RPBE gives Au3Hf (#59) a volume of the conventional unit cell (Z = 2) of 150.6 Å³.